Simulation summary

Task: estimate the r²SCAN result for ScSi2 (space group I41/amd).
Answer: bulk modulus B 93 GPa

Task: estimate the r²SCAN result for Mn3As2 (space group Cmc21).
Answer: bulk modulus B 60 GPa

Task: estimate the r2SCAN+rVV10 result for Rb$_{2}$AgAlSb$_{2}$ (space group Ibam, orthorhombic).
Answer: bulk modulus B 25 GPa

Q: What does r²SCAN give for Mo$_{2}$SbS$_{2}$ (space group P2$_{1}$/m, monoclinic)?
A: The bulk modulus B is 86 GPa.

Task: estimate the MACE-MPA-0 (machine-learned potential) result for CsAgTeS3 (space group P21/c).
Answer: bulk modulus B 16 GPa

Q: What does SevenNet-l3i5 (machine-learned potential) give for Ca$_{2}$Sn$_{3}$O$_{8}$ (space group C2/m, monoclinic)?
A: The bulk modulus B is 106 GPa.

Task: estimate the r2SCAN+U result for Li4Cr2Si3O10 (space group C2/c).
Answer: bulk modulus B 80 GPa

Q: What does r²SCAN give for NiPdGe (space group P4/nmm, tetragonal)?
A: The bulk modulus B is 177 GPa.

Task: estimate the r²SCAN result for CaHfAsP (space group R3m).
Answer: bulk modulus B 83 GPa

Q: What does r2SCAN+rVV10 give for Cs4LaAc3S8 (space group R-3m)?
A: The bulk modulus B is 39 GPa.

Q: What does r²SCAN give for Au$_{5}$Al$_{4}$ (space group Immm, orthorhombic)?
A: The bulk modulus B is 127 GPa.

Task: estimate the r²SCAN result for Sc$_{3}$Al$_{2}$B$_{2}$ (space group Cmmm, orthorhombic).
Answer: bulk modulus B 110 GPa

Q: What does r²SCAN give for CaZnAl3 (space group I4mm)?
A: The bulk modulus B is 67 GPa.

Q: What does r2SCAN+U give for CrO(PO$_{4}$) (space group P4/n, tetragonal)?
A: The bulk modulus B is 39 GPa.

Q: What does r²SCAN give for FeCoNiPt (space group Pmmm, orthorhombic)?
A: The bulk modulus B is 212 GPa.

Task: estimate the r²SCAN result for ScPdPtSn (space group F$\bar{4}$3m, cubic).
Answer: bulk modulus B 150 GPa